Computed values

## CaGeIn2Si (space group C2/m)
DFT (r2SCAN) results
unit cell volume (Z = 4): 494.6 Å³

## K3NaTe2O6 (space group P-3)
SCAN results
unit cell volume: 217.1 Å³
number of formula units Z: 1

## Si2GeP4 (space group P21/m)
SevenNet-0 (machine-learned potential) results
unit cell volume (14 atoms): 314.2 Å³

## KTlTe2 (space group I4/mcm)
DFT (LDA) results
unit cell volume (Z = 4): 504.2 Å³
volume per atom: 31.51 Å³

## MgCd2Te3 (space group P-3m1)
r2SCAN+D3(BJ) results
unit cell volume: 162.1 Å³
number of atoms in the cell: 6
volume per atom: 27.02 Å³

## FeH2Na2O6P2 (space group Pnma)
r2SCAN+U results
unit cell volume: 606.3 Å³
number of atoms in the cell: 52

## ScAg2Ga (space group P4/mmm)
DFT (PBEsol) results
unit cell volume: 71.78 Å³
number of formula units Z: 1
volume per atom: 17.95 Å³

## Si2Sn (space group Pm)
GFN1-xTB (tight binding) results
unit cell volume (12 atoms): 295.4 Å³